DFT results

| crystal | space group | system | functional | remark | result |
|---|---|---|---|---|---|
| Zn$_2$NI | Pnma, No. 62 | electron carriers | r2SCAN with spin–orbit coupling | - | Seebeck coefficient at 300 K (doping 1e+18 per cm³) -289 μV/K; Seebeck coefficient at 300 K (doping 1e+19 per cm³) -117 μV/K; Seebeck coefficient at 300 K (doping 1e+20 per cm³) -31 μV/K |
| ZnIn3AsSe4 | P1 | electrons | HSE06 with spin–orbit coupling | - | Seebeck coefficient at 300 K (doping 1e+18 per cm³) -235 μV/K; Seebeck coefficient at 300 K (doping 1e+19 per cm³) -83 μV/K; Seebeck coefficient at 300 K (doping 1e+20 per cm³) -23 μV/K |
| Sr$_2$Mg$_2$As$_3$ | C2/m, No. 12 | holes | HSE06 with spin–orbit coupling | - | Seebeck coefficient at 300 K (doping 1e+18 per cm³) 487 μV/K; Seebeck coefficient at 300 K (doping 1e+19 per cm³) 292 μV/K; Seebeck coefficient at 300 K (doping 1e+20 per cm³) 120 μV/K; Seebeck coefficient at 300 K (doping 1e+21 per cm³) 7 μV/K |
| AgV$_3$O$_8$ | P2$_1$/m, No. 11 | electron carriers | r2SCAN with spin–orbit coupling | The undoped crystal's own electrons and holes change the coefficient by 10 μV/K or more up to 10¹⁸ per cm³ at 600 K and up to 10¹⁹ at 900 K, and the second set's often at heavier doping and lower temperature too. Those values hang on the gap, and on giving electrons and holes the same relaxation time. r2SCAN usually makes a gap too narrow. HSE06 gives these bands a gap of 2.04 eV | Seebeck coefficient at 300 K (doping 1e+18 per cm³) -686 μV/K; Seebeck coefficient at 300 K (doping 1e+19 per cm³) -487 μV/K; Seebeck coefficient at 300 K (doping 1e+20 per cm³) -290 μV/K; Seebeck coefficient at 300 K (doping 1e+21 per cm³) -105 μV/K |
| Cu$_2$MgIn$_2$S$_5$ | Cm, No. 8 | electron carriers | r2SCAN with spin–orbit coupling | The undoped crystal's own electrons and holes change the coefficient by 10 μV/K or more up to 10¹⁸ per cm³ at 600 K and up to 10¹⁹ at 900 K, and the second set's often at heavier doping and lower temperature too. Those values hang on the gap, and on giving electrons and holes the same relaxation time. r2SCAN usually makes a gap too narrow | Seebeck coefficient at 300 K (doping 1e+18 per cm³) -250 μV/K; Seebeck coefficient at 300 K (doping 1e+19 per cm³) -95 μV/K; Seebeck coefficient at 300 K (doping 1e+20 per cm³) -29 μV/K |
| LaTiO$_2$N | I2$_1$2$_1$2$_1$, No. 24 | electron carriers | r2SCAN with spin–orbit coupling | - | Seebeck coefficient at 300 K (doping 1e+18 per cm³) -587 μV/K; Seebeck coefficient at 300 K (doping 1e+19 per cm³) -391 μV/K; Seebeck coefficient at 300 K (doping 1e+20 per cm³) -216 μV/K; Seebeck coefficient at 300 K (doping 1e+21 per cm³) -93 μV/K |
| BaCa(SO$_4$)$_2$ | P-3m1, No. 164 | holes | r2SCAN with spin–orbit coupling | - | Seebeck coefficient at 300 K (doping 1e+18 per cm³) 670 μV/K; Seebeck coefficient at 300 K (doping 1e+19 per cm³) 472 μV/K; Seebeck coefficient at 300 K (doping 1e+20 per cm³) 276 μV/K; Seebeck coefficient at 300 K (doping 1e+21 per cm³) 103 μV/K |
| CaC$_2$O$_4$ | Pmna, No. 53 | holes | r2SCAN with spin–orbit coupling | The holes are so heavy that they may hop rather than move in bands, which the calculation assumes | Seebeck coefficient at 300 K (doping 1e+18 per cm³) 744 μV/K; Seebeck coefficient at 300 K (doping 1e+19 per cm³) 545 μV/K; Seebeck coefficient at 300 K (doping 1e+20 per cm³) 347 μV/K; Seebeck coefficient at 300 K (doping 1e+21 per cm³) 149 μV/K |
| Ba$_2$Ag$_2$AsP | P-6m2, No. 187 | holes | r2SCAN with spin–orbit coupling | The undoped crystal's own electrons and holes change the coefficient by 10 μV/K or more up to 10¹⁸ per cm³ at 600 K and up to 10¹⁹ at 900 K, and the second set's often at heavier doping and lower temperature too. Those values hang on the gap, and on giving electrons and holes the same relaxation time. r2SCAN usually makes a gap too narrow. HSE06 gives these bands a gap of 0.74 eV | Seebeck coefficient at 300 K (doping 1e+18 per cm³) 355 μV/K; Seebeck coefficient at 300 K (doping 1e+19 per cm³) 189 μV/K; Seebeck coefficient at 300 K (doping 1e+20 per cm³) 65 μV/K |
| CaAlSiH | P3m1, No. 156 | electron carriers | r2SCAN with spin–orbit coupling | The undoped crystal's own electrons and holes change the coefficient by 10 μV/K or more up to 10¹⁸ per cm³ at 600 K and up to 10¹⁹ at 900 K, and the second set's often at heavier doping and lower temperature too. Those values hang on the gap, and on giving electrons and holes the same relaxation time. r2SCAN usually makes a gap too narrow. HSE06 gives these bands a gap of 0.89 eV | Seebeck coefficient at 300 K (doping 1e+18 per cm³) -540 μV/K; Seebeck coefficient at 300 K (doping 1e+19 per cm³) -343 μV/K; Seebeck coefficient at 300 K (doping 1e+20 per cm³) -155 μV/K; Seebeck coefficient at 300 K (doping 1e+21 per cm³) -34 μV/K |
| kesterite Cu$_2$ZnGeSe$_4$ | - | holes | HSE06 with spin–orbit coupling | - | Seebeck coefficient at 300 K (doping 1e+18 per cm³) 468 μV/K; Seebeck coefficient at 300 K (doping 1e+19 per cm³) 280 μV/K; Seebeck coefficient at 300 K (doping 1e+20 per cm³) 131 μV/K; Seebeck coefficient at 300 K (doping 1e+21 per cm³) 53 μV/K |
| Y$_5$ScN$_6$ | C2/m, No. 12 | electron carriers | r2SCAN with spin–orbit coupling | The undoped crystal's own electrons and holes change the coefficient by 10 μV/K or more up to 10¹⁸ per cm³ at 600 K and up to 10¹⁹ at 900 K, and the second set's often at heavier doping and lower temperature too. Those values hang on the gap, and on giving electrons and holes the same relaxation time. r2SCAN usually makes a gap too narrow. HSE06 gives these bands a gap of 1.05 eV | Seebeck coefficient at 300 K (doping 1e+18 per cm³) -439 μV/K; Seebeck coefficient at 300 K (doping 1e+19 per cm³) -246 μV/K; Seebeck coefficient at 300 K (doping 1e+20 per cm³) -89 μV/K; Seebeck coefficient at 300 K (doping 1e+21 per cm³) -21 μV/K |
| Be3N2 | Ia-3 | holes | HSE06 with spin–orbit coupling | - | Seebeck coefficient at 300 K (doping 1e+18 per cm³) 643 μV/K; Seebeck coefficient at 300 K (doping 1e+19 per cm³) 445 μV/K; Seebeck coefficient at 300 K (doping 1e+20 per cm³) 251 μV/K; Seebeck coefficient at 300 K (doping 1e+21 per cm³) 87 μV/K |
| C$_6$H$_5$NO$_7$PbS | P-1, No. 2 | holes | r2SCAN with spin–orbit coupling | - | Seebeck coefficient at 300 K (doping 1e+18 per cm³) 637 μV/K; Seebeck coefficient at 300 K (doping 1e+19 per cm³) 439 μV/K; Seebeck coefficient at 300 K (doping 1e+20 per cm³) 245 μV/K; Seebeck coefficient at 300 K (doping 1e+21 per cm³) 72 μV/K |
| Ba2PtO3 | Immm | holes | HSE06 with spin–orbit coupling | - | Seebeck coefficient at 300 K (doping 1e+18 per cm³) 632 μV/K; Seebeck coefficient at 300 K (doping 1e+19 per cm³) 434 μV/K; Seebeck coefficient at 300 K (doping 1e+20 per cm³) 238 μV/K; Seebeck coefficient at 300 K (doping 1e+21 per cm³) 80 μV/K |
| Ba4YCuW2O12 | P4/mmm | electrons | HSE06 with spin–orbit coupling | - | Seebeck coefficient at 300 K (doping 1e+18 per cm³) -520 μV/K; Seebeck coefficient at 300 K (doping 1e+19 per cm³) -321 μV/K; Seebeck coefficient at 300 K (doping 1e+20 per cm³) -127 μV/K; Seebeck coefficient at 300 K (doping 1e+21 per cm³) -16 μV/K |